When a Sc interstitial (Sc_i) in MgAgAs-type ScAuSn is calculated with r2SCAN with HSE06 band edges (remark: further charges may be stable), the (3+/2+) thermodynamic transition level above the valence band edge is 0.14 eV, the (3+/2+) thermodynamic transition level below the conduction band edge is 0.17 eV, the (2+/+) thermodynamic transition level above the valence band edge is 0.23 eV, the (2+/+) thermodynamic transition level below the conduction band edge is 0.07 eV, the (+/0) thermodynamic transition level above the valence band edge is 0.29 eV and the donor ionization energy (+/0) is 0.02 eV. We ran HSE06 on Li on Sr's site in Sr3Te2S (I4/mmm) (site 2a at 0 0 0) (remark: further charges may be stable) and found that its acceptor ionization energy (0/-) is 0.04 eV and its (0/-) thermodynamic transition level below the conduction band edge is 2.46 eV. When Si at the Al position (SiAl) in ordered Ga1.75Al0.25O3 (#2) is calculated with r2SCAN with HSE06 band edges, the (+/0) thermodynamic transition level above the valence band edge is 4.34 eV and the donor ionization energy (+/0) is 0.03 eV. We ran HSE06 on interstitial Al in GaAl4P5 (Imm2) (remark: further charges may be stable) and found that its (+/0) thermodynamic transition level above the valence band edge is 2.23 eV and its donor ionization energy (+/0) is 0.05 eV.